Simulation summary

| compound | space group | case | method | remark | result |
|---|---|---|---|---|---|
| Mg3Sc2Os | P4/mmm, tetragonal | - | DFT-r2SCAN | - | lowest zone-centre optic mode frequency (negative when imaginary) 93.12 1/cm |
| Tl2Nb6VCl18 | R-3 | at 600 K | r2SCAN+U | - | median MFP of heat-carrying phonons 0.74 nm; median speed of heat-carrying phonons 0.88 km s⁻¹; median lifetime of heat-carrying phonons 1.0 ps |
| HfZrO4 | Pc, monoclinic | F_O-Mg_Hf, chemically ordered alloy | DFT-r2SCAN | the host may rearrange around F_O–Mg_Hf(+1); the host may rearrange around Mg_Hf(0) | pairing energy (positive if bound) for (F_O–Mg_Hf)⁺ formed from F_O⁺ + Mg_Hf⁰ 1.22 eV |
| Cs2CrRhS4 | C2/c | - | r2SCAN+rVV10 | - | total magnetic moment per atom 0.00 Bohr magnetons per atom |
| MgGaAlSe4 | I-4, tetragonal | - | r2SCAN+rVV10 and r2SCAN | - | position of the strongest infrared absorption band 369 1/cm; integrated intensity of the strongest infrared absorption band 552 km/mol; total infrared absorption intensity 1975 km/mol; ωLO,max 394 1/cm |
| (10-10)-oriented ZrPtAl surface | P-62m, hexagonal | outermost layer Zr, subsurface Pt | DFT-r2SCAN | - | directionally averaged tensile surface stress 1.4 N/m |
| LiRaGaF6 | P312, trigonal | - | DFT-r2SCAN | - | r2SCAN band gap before spin-orbit correction 6.85 eV |
| Al2O3 (01−12) (corundum type)/Tl (0001) interface | - | - | r2SCAN+rVV10 | this method failed a lab check: a work of adhesion's change between two substrates | work of interfacial separation per unit area 0.52 J/m²; min(W_sep, 2γ_metal) 0.52 J/m²; contact angle 84 deg |
| Na2(OH)I | P21/m, monoclinic | - | DFT-r2SCAN | - | me* 0.35 m_e |
| P21/m HfS3(001) on Fm-3m RbBr(100) | - | - | r2SCAN+rVV10 with HSE06 band edges | - | VBO (film relative to the substrate) 0.07 eV; CBO (film relative to the substrate) -3.36 eV |
| ScZrV2P2 | I4mm, tetragonal | - | PBEsol+DMFT | - | largest paramagnetic-state d-shell local moment at long times 0.146 μB; maximum instantaneous local moment of a d shell 1.812 μB; effective mass enhancement 1.172 |
| SrHfGe2O7 | C2 | - | DFT-r2SCAN | - | unsigned quadrupole coupling constant (QCC) of Hf 1329 MHz; highest NQR transition frequency for Hf 283 MHz; zz component of the Ge electric-field-gradient tensor in its principal axis system 6.27 ×10²¹ V/m²; Ge quadrupolar asymmetry parameter ηQ 0.84; unsigned quadrupole coupling constant (QCC) of Ge 29.7 MHz; highest NQR transition frequency for Ge 4.66 MHz |
| Y2NiPdO6 | P21/c, monoclinic | - | r2SCAN+U | - | one-dimensional rms displacement of Y atoms at 0 K 0.036 Å; one-dimensional rms displacement of Ni atoms at 0 K 0.038 Å; one-dimensional rms displacement of Pd atoms at 0 K 0.029 Å; one-dimensional rms displacement of O atoms at 0 K 0.055 Å |
| PdTcF6 | R-3, rhombohedral | - | DFT-r2SCAN | - | average spin moment per Pd atom including induced moments 2 μB; average spin moment per Tc atom including induced moments 3 μB |
| TlAgO(SeO4) | C2/c, monoclinic | - | DFT-HSE06 | - | theoretical Eg^dir 2.04 eV; theoretical band-gap energy (incl. SOC) 1.91 eV; theoretical direct gap Eg,dir with spin-orbit coupling included 1.99 eV |
| La2NiSn3 | Pmm2, orthorhombic | - | DFT-HSE06 | - | density of states within about 0.2 eV of the Fermi energy 0.343 states/eV per atom |
| (101)-oriented BaSrAu2As2 surface | Pnnm, orthorhombic | - | r2SCAN+rVV10 | - | E_surf 0.91 J/m² |
| (10-10)-oriented BeSe surface | P63/mmc, hexagonal | outermost layer Se, subsurface 2 Be, from the bulk band edges | DFT-HSE06 | - | valence band maximum below the vacuum level 5.99 eV |
| Ca2ZnCd3Ga2Al2 | C2 | +2.25% shear strain between [001] and [010] | DFT-PBEsol | - | density of states within about 0.2 eV of the Fermi energy 0.326 states/eV per atom; total energy per atom referenced to zero strain 0.970 meV per atom; σ_shear 0.704 GPa |
| wurtzite-derived Mg2SbN3 | Cmc21 | interstitial N | DFT-HSE06 | further charges may be stable | (0/-) charge transition level above the VBM 2.29 eV; (0/-) charge transition level below the CBM 0.41 eV |
| Ga8BiAs7 | F-43m, cubic | Ga 2p core level, reference: gallium, in space group 64 | DFT-r2SCAN | - | EB referred to the valence-band maximum (VBM) 1116.88 eV; core-level shift 0.48 eV; initial-state core-level shift -0.03 eV; screening contribution to ΔEB 0.52 eV |
| Cs2AgCoCl6 | P-3m1, trigonal | - | DFT-PBEsol | - | V/N 27.8 A^3/atom |
| La3Ni2Cu3 | Cmcm, orthorhombic | - | DFT-r2SCAN | - | B0 67 GPa |
| CaPdAgSi2 | I-4m2, tetragonal | - | WC | - | ΔEf -0.57 eV atom⁻¹ |
| K2PaNpS4 | P2/m, monoclinic | - | r2SCAN+rVV10 | - | unsigned on-site spin magnetic moment (Pa, w/ SOC) 1.06 μB; unsigned on-site spin magnetic moment (Np, w/ SOC) 3.58 μB |
| HoNiAl2 | Cmcm, orthorhombic | - | DFT-r2SCAN | metallic, and in good metals electrons carry most of the heat | bulk modulus divided by modulus of rigidity 1.55; longitudinal acoustic velocity 5.31 km s⁻¹; vt 3.13 km s⁻¹; Debye velocity 3.47 km s⁻¹; Debye characteristic temperature 399 K; minimum lattice contribution to the thermal conductivity 0.96 W/(m·K) |
| norsethite BaMg(CO3)2 | R-3c, rhombohedral | - | DFT-r2SCAN | - | mean vibrational wavenumber of the Ba sublattice 92 1/cm; mean vibrational wavenumber of the Mg sublattice 319 1/cm; mean vibrational wavenumber of the C sublattice 1018 1/cm; mean vibrational wavenumber of the O sublattice 498 1/cm |
| LiTlNpF6 | P-31c | - | r2SCAN+U | - | n(Tl 6s) per atom summed over filled states 1.9; occupied Tl 6s band center relative to the valence band maximum -2.42 eV; n(Tl 6p) per atom summed over filled states 0.3; occupied Tl 6p band center relative to the valence band maximum -3.99 eV; n(Np 6d) per atom summed over filled states 1.2; occupied Np 6d band center relative to the valence band maximum -4.47 eV |
| RbMg4Sb3 | P4/mmm, tetragonal | pressurized to 2 GPa | MACE-MPA-0 (machine-learned potential) | - | lowest zone-centre optic mode frequency (negative when imaginary) 44.90 1/cm |
| AgCdAlTe3 | Cm | - | DFT-r2SCAN | - | κL along a at 300 K (BTE, r2SCAN) 1.90 W/(m·K); r2SCAN lattice thermal conductivity κL in the b direction at 300 K from the phonon Boltzmann equation 2.29 W/(m·K); lattice thermal conductivity along the c axis at 300 K (BTE, r2SCAN) 1.88 W/(m·K); κ-weighted median phonon MFP (r2SCAN, BTE, 300 K) 95.7 nm; average LTC at 300 K excluding isotope scattering, from r2SCAN Boltzmann transport calculations 2.01 W/(m·K); four-phonon scattering fraction for heat-carrying modes at 300 K from the Boltzmann transport equation with r2SCAN 24.4 % |
| spinel Y2MgS4 | Fd-3m | Mg on Y's site | r2SCAN with HSE06 band edges | - | (0/-) charge transition level above the VBM 0.65 eV; (0/-) charge transition level below the CBM 2.13 eV |
| A15 Mo3Ir | - | - | r2SCAN+DMFT at 600 K with a fixed double counting | - | smaller of the magnetic-ion shares of the valence and conduction band edge states in DMFT, taken as 0 when no gap exists or a wide band sets it 0.00 % |